Crystal & Symmetry & Case & Method & Remark & Formation energy from the elements [eV per atom] \\
\hline
AlSc12Se16 & P-4m2 & - & r2SCAN & - & -1.84 \\
S4ScTa & C2/m & - & r2SCAN+rVV10 & - & -1.53 \\
Cd4Zn2Se5Te & Cm & - & PET-OMat-S (machine-learned potential) & - & -0.61 \\
Pd5RhTi2 & Pbam & - & r2SCAN & - & -0.66 \\
Ni4ScSr2YZn2 & C222 & - & r2SCAN & - & -0.16 \\
CoCuGe & P-62m & - & PET-OMat-S (machine-learned potential) & - & -0.05 \\
Ba3In2NpO9 & P-3m1 & - & r2SCAN+U & - & -2.80 \\
CuGa2Rh4Y & P4/mmm & - & PET-OMAD-S (machine-learned potential) & - & -0.60 \\
CSi3Y5 & P63/mcm & - & r2SCAN & - & -0.72 \\
Ag7Pt5 & Pm & - & r2SCAN+D4 & - & -0.04 \\
Y2CoGe3 & Cm & - & r2SCAN & - & -0.62 \\
CHf2N3Nb2 & Pmm2 & - & OFR2 & doubtful: it includes the strain energy of another functional's geometry & -1.45 \\
MnSn4Zn & I4/mcm & - & r2SCAN & - & 0.10 \\
O6RuSbSn & P42nm & - & r2SCAN & - & -1.51 \\
C26H34N8NiO6S2 & P-1 & - & r2SCAN+rVV10 & - & -0.14 \\
Al4Ge2RhY2 & I4/mmm & - & r2SCAN & - & -0.83 \\
Cr2S4Zr & C2/m & ferromagnetic & r2SCAN & - & -1.26 \\
Cu2Se3SiTeZn & P1 & - & r2SCAN & - & -0.41 \\
CaCuSi2 & Cmcm & - & r2SCAN & - & -0.42 \\
Ga2In2N7Sc3 & I4mm & - & r2SCAN & - & -0.92 \\
CaCoF6Li & C2/c & - & r2SCAN+U & - & -3.09 \\
MgO6TeW & R3 & - & r2SCAN+rVV10 & - & -2.06 \\
F12H3O2Pd2 & P-1 & - & r2SCAN+rVV10 & - & -1.30 \\
AgN2O6 & C2/c & - & r2SCAN+rVV10 & - & -0.25 \\
AsBi3Pb2Zn2 & C2 & - & WC & doubtful: it includes the strain energy of another functional's geometry & 0.14 \\
Sr2Ir & C2/m & - & r2SCAN & - & -0.16 \\
Co2IrPd & P21/m & - & vdW-DF-C09 & doubtful: it includes the strain energy of another functional's geometry & 0.11 \\
Cu2Ta3 & I4/mmm & - & HSE06 & doubtful: it includes the strain energy of another functional's geometry & 0.04 \\
IrKMnO6 & P312 & - & r2SCAN & - & -1.30 \\
Ag2HgSnS4 & I-42m & - & r2SCAN+rVV10 & - & -0.29 \\
Ag2AlO4Sc & P2/m & - & SCAN & doubtful: it includes the strain energy of another functional's geometry & -2.36 \\
B2Co3Ni & Pma2 & - & r2SCAN & - & -0.18 \\